Tl4CdHgSe4 (P2/m, monoclinic)
functional: r²SCAN
unit cell volume: 311.4 Å³
number of formula units Z: 1

ordered GaP0.75As0.25 (Amm2, orthorhombic)
functional: r²SCAN
volume of the conventional unit cell: 333.6 Å³
number of atoms in the cell: 16
volume per atom: 20.85 Å³

M-carbon (C) (C2/m, monoclinic)
functional: PET-OMat-S (machine-learned potential)
cell volume V (16 atoms): 95.94 Å³
volume per atom: 5.996 Å³

CoFeN (P4mm, tetragonal)
functional: r²SCAN
cell volume V: 29.52 Å³
number of atoms in the cell: 3

LaCuAl3 (I4mm, tetragonal)
functional: r²SCAN+rVV10
unit cell volume (Z = 2): 194.4 Å³

palladous oxide (PdO) (Fm-3m, cubic)
functional: GGA-PBE
unit cell volume: 93.80 Å³
number of atoms in the cell: 8

HgCd4S5 (R3m, rhombohedral)
functional: r²SCAN+rVV10
cell volume (hexagonal axes): 754.2 Å³
number of formula units Z: 3

Sb2AsTe2 (C2/m, monoclinic)
functional: r²SCAN+D3(BJ)
volume of the conventional unit cell (Z = 4): 607.4 Å³

CsLuMgSe3 (Cmcm, orthorhombic)
functional: r²SCAN+rVV10
conventional cell volume: 720.2 Å³
number of formula units Z: 4
volume per atom: 30.01 Å³

moly disulfide (MoS2) (Cm, monoclinic)
functional: GGA-PBE
unit-cell volume (Z = 12): 774.7 Å³

ordered Ta0.5Nb0.5Pd5 (C2/m, monoclinic)
functional: r²SCAN
cell volume V (24 atoms): 364.4 Å³

Sc5Ga3N8 (Immm)
functional: HSE
volume of the unit cell: 341.3 Å³
number of formula units Z: 2
volume per atom: 10.67 Å³

AgLaPd2Al2 (P-3m1)
functional: N12
unit cell volume (Z = 1): 114.7 Å³
volume per atom: 19.12 Å³

CrMo(PO4)2 (C2/m, monoclinic)
functional: r²SCAN
unit cell volume (24 atoms): 263.0 Å³

CaAg (Pm-3m)
functional: r²SCAN
unit-cell volume: 50.08 Å³
number of formula units Z: 1

MnFeB6 (P-6m2, hexagonal)
functional: r²SCAN
volume of the conventional unit cell: 58.96 Å³
number of formula units Z: 1